Simulation summary

Y2GeS in R-3m by LDA → volume 21.8 Å³ per atom
inverse spinel Fe3O4, P on the O site, 12.5% P-doped by r2SCAN (remark: doubtful: the cells may be in different spin or electronic states, so their differences needn't come from the stated change) → lattice constant a 8.392 Å, mean distance from the doped site to its 4 nearest neighbours 2.180 Å, change in volume per atom -2.135 %
Sr2Ag3ZnSn4 in P-4m2 by r2SCAN → permittivity at 633 nm (ε1) 2.5, permittivity at 633 nm (ε2) 10
Tl2TeCl4I2 in I4/m by PBEsol → hole mass (harmonic mean over directions) 1.374 m_e, shear modulus (Hill average) 6.73 GPa, Young's modulus (Hill average) 17.45 GPa, elastic constant C11 23.96 GPa, elastic constant C12 4.87 GPa
Sn2Zn4Cd3Mg3 in I4/mmm by r2SCAN → density of states within about 0.4 eV of the Fermi level 0.320 states/eV per atom, highest zone-centre vibration of the computed cell 220.3 cm⁻¹
BeZnTe2 in Pmn21, Te antisite on the Zn site by r²SCAN+rVV10 with HSE06 band edges → transition level above valence band (-1/-2) 1.41 eV, transition level below conduction band (-1/-2) 1.16 eV
LaCuSrSe3 in P21/m by PBEsol (remark: without LO-TO splitting) → highest zone-center phonon 193 cm⁻¹
TlSr2IO6 in R3 by r²SCAN+D3(BJ) (remark: without LO-TO splitting) → highest zone-center phonon 676 cm⁻¹
Ga2Cr5Ti in P-4m2 by LAK → computed band gap 0.00 eV
Cu4W3MoO16 in P1 by r2SCAN → energy above hull 4 meV/atom, cohesive energy 5.53 eV/atom, density 7.20 g/cm³, formation energy with spin-orbit coupling -1.751 eV/atom
AlMnYO5 in Pbam by r²SCAN+U and HSE06 → static dielectric constant 12.2
PtIr2RuLa6 in R3 by r2SCAN → mean interband ε2 from 800 to 2500 nm 29
Sn4Zn3AgSr2 in P-4m2 by r2SCAN → states at Fermi level with spin-orbit coupling 0.30 per eV per atom
NbPt2 in Fd-3m, on the lattice of NbCo2 by HSE12 → computed band gap 0.00 eV
KCr3Se3 in P63/m by HSE06 → computed least direct gap 1.65 eV
Lu2O4 in C2/m, calculated at 300 K by r2SCAN → lattice thermal conductivity within one 100 nm grain (a) 13 W/(m K), lattice thermal conductivity within one 100 nm grain (b) 12 W/(m K), lattice thermal conductivity within one 100 nm grain (c) 9.4 W/(m K)